First-principles data

According to DFT-PBEsol, MgNiO2 in I41/amd (remark: not the ground state) has a lowest Γ-point phonon frequency excluding acoustic modes (imaginary reported as negative) of 186.8 cm^-1. At the r2SCAN+rVV10 level, amorphous Hf36Ta33Si31 oxide (remark: a learned potential made the glass; this method failed its lab check; its conductivities tend to be low) shows an AF thermal conductivity at 100 K of 0.330 W/m-K, an AF thermal conductivity at 150 K of 0.438 W/m-K, an AF thermal conductivity at 200 K of 0.516 W/m-K, an AF thermal conductivity at 250 K of 0.574 W/m-K, an AF thermal conductivity at 400 K of 0.679 W/m-K and an AF thermal conductivity at 500 K of 0.716 W/m-K. According to DFT (r2SCAN), Hf6Pt7Al16 in Fm-3m has an EFG asymmetry parameter η at the Hf site of 0.00. At the DFT (r2SCAN) level, NbNi2Zn in Pmmn shows a logarithmic volume derivative of the magnetic moment of 1.62 and a bulk modulus of elasticity of 192 GPa. At the r2SCAN+rVV10 level, Al2As8Cd3Sn3 in P-42m shows a calculated band gap of 0.25 eV. According to r2SCAN+rVV10, Hg8ReTe12Zn3 in P1 (remark: the magnetic order is undecided) has a maximum local magnetic moment of 0.21 Bohr magnetons, a μ_0M_s of 0.00 T, a Fermi-level spin polarization magnitude of 0.00 % and an energy of the lowest non-ferromagnetic order relative to the ferromagnetic state of -2 meV per magnetic atom. According to DFT (r2SCAN), Au3Ni2Pb5Y5 in Imm2 has a mass per unit volume of 9.78 g cm⁻³, a formation energy ΔE_cp relative to the most competing phases of 5 meV per atom, a crystal binding energy relative to isolated atoms of 4.32 eV atom⁻¹ and a density of states at the Fermi level of 0.44 per eV per atom. At the DFT (r2SCAN) level, Y8CoIr2 in C2/m shows a B_0 of 57 GPa.